First-principles data

Within r2SCAN meta-GGA, Sr2Au2Ge (C2/m) is found to have an energy above the ground-state hull of 41 meV per atom, an energy of cohesion of 3.60 eV/atom, a total DOS at the Fermi energy of 0.43 per eV per atom, a Sommerfeld parameter γ from the bare DOS at EF of 5.05 mJ/(mol K²), a ρ of 7.78 g/cm3 and a ΔHf (incl. SOC) of -0.745 eV/atom.
Within r2SCAN meta-GGA, LaFeCuSi2 (I-4m2) is found to have an energy above the ground-state hull of 51 meV per atom, an energy of cohesion of 4.90 eV/atom, a total DOS at the Fermi energy of 0.46 per eV per atom, a Sommerfeld parameter γ from the bare DOS at EF of 5.45 mJ/(mol K²) and a ρ of 6.09 g/cm3.
YBi2O4Br (P4/mmm) was studied in r2SCAN meta-GGA, where its heat capacity at constant volume (50 K) equals 49.6 J/(mol K), its heat capacity at constant volume (100 K) equals 93.6 J/(mol K), its heat capacity at constant volume (200 K) equals 146.4 J/(mol K), its heat capacity at constant volume (298 K) equals 170.4 J/(mol K), its heat capacity at constant volume (600 K) equals 191.2 J/(mol K) and its heat capacity at constant volume (1000 K) equals 196.8 J/(mol K).
Within PBEsol+DMFT, Ti2PtSi2 (Immm) is found to have a Sommerfeld coefficient of 9.845 mJ/(mol K²).
Within PBEsol+DMFT, NiNbTe (P3m1) is found to have a Sommerfeld coefficient of 7.071 mJ/(mol K²).
C36 Laves phase HfZn2 was studied in r2SCAN meta-GGA, where its phonon contribution to the entropy (T = 50 K) equals 10.8 J/(mol K), its phonon contribution to the entropy (T = 100 K) equals 38.7 J/(mol K), its phonon contribution to the entropy (T = 200 K) equals 81.6 J/(mol K), its phonon contribution to the entropy (T = 298 K) equals 109.8 J/(mol K), its phonon contribution to the entropy (T = 600 K) equals 160.8 J/(mol K) and its phonon contribution to the entropy (T = 1000 K) equals 198.9 J/(mol K).
rubidium phosphate (Rb3PO4) (Pnma) was studied in r2SCAN meta-GGA, where its phonon contribution to the entropy (T = 50 K) equals 37.6 J/(mol K), its phonon contribution to the entropy (T = 100 K) equals 96.8 J/(mol K), its phonon contribution to the entropy (T = 200 K) equals 180.0 J/(mol K), its phonon contribution to the entropy (T = 298 K) equals 237.6 J/(mol K), its phonon contribution to the entropy (T = 600 K) equals 356.8 J/(mol K) and its phonon contribution to the entropy (T = 1000 K) equals 452.8 J/(mol K).
Ca5Zn2In (I4/mcm) was studied in r2SCAN meta-GGA, where its energy above the ground-state hull equals 0.0 meV per atom, its energy of cohesion equals 2.29 eV/atom, its total DOS at the Fermi energy equals 0.68 per eV per atom, its Sommerfeld parameter γ from the bare DOS at EF equals 12.88 mJ/(mol K²) and its ρ equals 3.05 g/cm3.
Within r2SCAN meta-GGA, Li5ReO6 (C2/m) is found to have a phonon contribution to the entropy (T = 50 K) of 7 J/(mol K), a phonon contribution to the entropy (T = 100 K) of 31 J/(mol K), a phonon contribution to the entropy (T = 200 K) of 109 J/(mol K), a phonon contribution to the entropy (T = 298 K) of 187 J/(mol K), a phonon contribution to the entropy (T = 600 K) of 362 J/(mol K) and a phonon contribution to the entropy (T = 1000 K) of 508 J/(mol K).
Sc2RuBi (P4/mmm) was studied in r2SCAN meta-GGA, where its energy above the ground-state hull equals 124 meV per atom, its energy of cohesion equals 4.74 eV/atom, its total DOS at the Fermi energy equals 0.28 per eV per atom, its Sommerfeld parameter γ from the bare DOS at EF equals 2.64 mJ/(mol K²), its ρ equals 7.85 g/cm3 and its ΔHf (incl. SOC) equals -0.562 eV/atom.
Within r2SCAN meta-GGA, LaCoAl (Pnma) is found to have an energy above the ground-state hull of 140 meV per atom, an energy of cohesion of 4.31 eV/atom, a total DOS at the Fermi energy of 0.68 per eV per atom, a Sommerfeld parameter γ from the bare DOS at EF of 4.77 mJ/(mol K²) and a ρ of 6.44 g/cm3.
Within r2SCAN meta-GGA, CaIr2O6 (P-31m) is found to have a phonon contribution to the entropy (T = 50 K) of 13.5 J/(mol K), a phonon contribution to the entropy (T = 100 K) of 44.1 J/(mol K), a phonon contribution to the entropy (T = 200 K) of 110.7 J/(mol K), a phonon contribution to the entropy (T = 298 K) of 170.1 J/(mol K), a phonon contribution to the entropy (T = 600 K) of 303.3 J/(mol K) and a phonon contribution to the entropy (T = 1000 K) of 413.1 J/(mol K).
Y4Fe4BC3 (I4mm) was studied in PBEsol+DMFT, where its Sommerfeld coefficient equals 32.76 mJ/(mol K²).
Within r2SCAN meta-GGA, LaCoRhSi2 (I-4m2) is found to have an energy above the ground-state hull of 17 meV per atom, an energy of cohesion of 5.56 eV/atom, a total DOS at the Fermi energy of 0.54 per eV per atom, a Sommerfeld parameter γ from the bare DOS at EF of 6.35 mJ/(mol K²) and a ρ of 6.94 g/cm3.
an Ir8Rh2Co(100) slab (C2/m) (slab thickness = 13.2 Å) was studied in PBEsol+DMFT, where its Sommerfeld coefficient equals 42.13 mJ/(mol K²).
AgZr2Al (P4/mmm) was studied in PET-OMAD-S (machine-learned potential), where its lowest q = 0 optical phonon frequency ν_opt (minus sign if imaginary) equals 103.9 cm-1, its mean linear expansion coefficient α at 300 K equals 7.458 ×10⁻⁶ K⁻¹, its Gruneisen gamma at 300 K equals 1.096, its Cp (300 K) equals 94.48 J/(mol K) and its entropy (298.15 K) equals 135.84 J/(mol K).
Within r2SCAN+rVV10, LaCeSbBr2 (P3m1) is found to have an energy above the ground-state hull of 14 meV per atom, an energy of cohesion of 4.67 eV/atom, a total DOS at the Fermi energy of 0.57 per eV per atom, a Sommerfeld parameter γ from the bare DOS at EF of 6.70 mJ/(mol K²), a ρ of 5.42 g/cm3 and a ΔHf (incl. SOC) of -1.804 eV/atom.
Within r2SCAN meta-GGA, RaNiH4 (Cmcm) is found to have an energy above the ground-state hull of 26 meV per atom, an energy of cohesion of 2.91 eV/atom, a total DOS at the Fermi energy of 0.03 per eV per atom, a Sommerfeld parameter γ from the bare DOS at EF of 0.48 mJ/(mol K²), a ρ of 6.49 g/cm3 and a ΔHf (incl. SOC) of -0.336 eV/atom.
Ba3PdAu (Amm2) was studied in r2SCAN meta-GGA, where its energy above the ground-state hull equals 65 meV per atom, its energy of cohesion equals 3.25 eV/atom, its total DOS at the Fermi energy equals 0.72 per eV per atom, its Sommerfeld parameter γ from the bare DOS at EF equals 8.50 mJ/(mol K²), its ρ equals 5.96 g/cm3 and its ΔHf (incl. SOC) equals -0.514 eV/atom.
Within r2SCAN meta-GGA, Sc2ZrPdO (P4/mmm) is found to have an energy above the ground-state hull of 126 meV per atom, an energy of cohesion of 5.68 eV/atom, a total DOS at the Fermi energy of 0.85 per eV per atom, a Sommerfeld parameter γ from the bare DOS at EF of 9.95 mJ/(mol K²) and a ρ of 6.10 g/cm3.
Within r2SCAN meta-GGA, copper iron selenide (CuFeSe2) (P-42m) is found to have a heat capacity at constant volume (50 K) of 34.0 J/(mol K), a heat capacity at constant volume (100 K) of 66.4 J/(mol K), a heat capacity at constant volume (200 K) of 88.8 J/(mol K), a heat capacity at constant volume (298 K) of 94.4 J/(mol K), a heat capacity at constant volume (600 K) of 98.4 J/(mol K) and a heat capacity at constant volume (1000 K) of 99.2 J/(mol K).
ordered Ta0.75Nb0.25 (Cmcm) (+3.38% shear, axes [001] and [100]) was studied in PBEsol+DMFT, where its Sommerfeld coefficient equals 3.631 mJ/(mol K²).
Ca3Pt4Si2 (C2/m) was studied in r2SCAN meta-GGA, where its energy above the ground-state hull equals 69 meV per atom, its energy of cohesion equals 5.27 eV/atom, its total DOS at the Fermi energy equals 0.49 per eV per atom, its Sommerfeld parameter γ from the bare DOS at EF equals 10.44 mJ/(mol K²), its ρ equals 8.89 g/cm3 and its ΔHf (incl. SOC) equals -0.985 eV/atom.
Within PBEsol+DMFT, Ta3W2Mo (P2/m) is found to have a Sommerfeld coefficient of 11.784 mJ/(mol K²).